- Ca2Au2Pb [P4/mbm]: DFT-r2SCAN zz component of the Ca electric-field-gradient tensor in its principal axis system 1.98 ×10²¹ V/m², quadrupole asymmetry parameter for calcium 0.32, size of the Ca NMR quadrupolar coupling CQ 1.96 MHz, highest nuclear quadrupole resonance frequency of calcium 0.415 MHz, zz component of the Pb electric-field-gradient tensor in its principal axis system 13.4 ×10²¹ V/m², quadrupole asymmetry parameter for lead 0.00
- BiRh2Se2 [P2_1/m]: DFT-r2SCAN zz component of the Bi electric-field-gradient tensor in its principal axis system 47.1 ×10²¹ V/m², quadrupole asymmetry parameter for bismuth 0.26, size of the Bi NMR quadrupolar coupling CQ 481 MHz, highest nuclear quadrupole resonance frequency of bismuth 79.7 MHz